Calculated properties

## rhombohedral ZnFeTi(PO₄)₃ (R3c)
r2SCAN+U results
principal EFG component Vzz at the Ti site: 0.31 ×10²¹ V/m²
ηQ(Ti): 0.00
Ti quadrupolar coupling constant CQ (absolute value): 1.84 MHz
highest-frequency Ti NQR line: 0.393 MHz
principal EFG component Vzz at the P site: 1.89 ×10²¹ V/m²
ηQ(P): 0.67

## triclinic C₈H₁₆CoO₁₂ (P-1)
r2SCAN+U+rVV10 results
stiffness coefficient c24: 3.1 GPa
stiffness coefficient c25: 5.2 GPa
stiffness coefficient c26: 0.0 GPa
stiffness coefficient c34: 1.4 GPa
stiffness coefficient c35: 10.4 GPa
stiffness coefficient c36: 2.5 GPa